FrTlY2Te4 (#10) | HSE06 | calculated lowest direct bandgap 1.85 eV
MoRuAs2 (#11) | r2SCAN | mean atomic volume 15.8 Å3/atom
RbAu3Se2 (#194) | HSEsol | calculated E_gap 1.65 eV
SnWO4 (Pnna) | r2SCAN+rVV10 | me* 1.87 m_e
HfSSe, point defect V_Se (q = 0) in a sheet, 36-atom supercell | PBE (remark: doubtful) | total magnetization of the cell 0.495 μ_B | highest spin moment of any atom 0.030 μ_B
W2S3Se (#6), isolated sheet, 2-layer stack | PET-OMat-S+D3(BJ) (machine-learned potential) | energy of cleavage 0.53 J/m2
BaLa2S4 (I-42d) | r2SCAN | hole effective mass in the heaviest direction 4.34 m_e | VB1–VB2 splitting at the VBM 0.00 eV | closest approach in energy of the next band to the lowest conduction band in the vicinity of the CBM 0.03 eV | smallest energy separation to the next band among states near the valence band maximum 0.00 eV
(10-10) IrCuAl2 surface (#186), 7.2 Å slab | PBEsol | specific surface energy 2.02 J/m2
Li4NCl (#166) | HSE06 | calculated lowest direct bandgap 3.04 eV
LiSbTe2 (#166) | an optimally tuned hybrid (PBE-based) | tuned fraction of short-range exact exchange 20.4 % | Wannier spread Ω of the orbital used for tuning 4.89 Å²
AlSb (aluminum antimonide), uniaxial strain ∥ [111]: +1.5% | PBEsol | bulk modulus B 52 GPa; vs observed: unstrained AlSb (F-43m): bulk modulus 59.4 GPa (300 K)
Pt4Cd3Ge5 (#215) | PBEsol | density 10.73 g cm⁻³ | D(EF) 0.37 per eV per atom
Zr4Ni4Pb3Bi (#215) | PBEsol with the coupling to phonons | Sommerfeld coefficient 9.30 mJ/(mol K²)
Ta2RuAl5 (#123) | PBE | near-Fermi-level density of states (DOS, window half-width ≈ 0.2 eV) 0.529 states/eV per atom
LiYS2 (#166) | HSE06@PBE | calculated lowest direct bandgap 4.045 eV
LiTlCaO3 (#44) | r2SCAN | net spin moment 0.00 μB per atom